When Ti6FeAl2 (P-62m) is calculated with r2SCAN meta-GGA, the net magnetic moment is 0.00 μB per atom.
We ran r2SCAN meta-GGA on Ca4Mg3Au (P4/mmm) and found that its plasma frequency is 4.97 eV, its rms Fermi velocity is 6.10 ×10⁵ m/s, its resistivity times mean free path is 13.7 ×10⁻¹⁶ Ω m², its lowest plasma frequency is 4.79 eV, its highest plasma frequency is 5.05 eV and its resistivity times mean free path along best axis is 13.0 ×10⁻¹⁶ Ω m².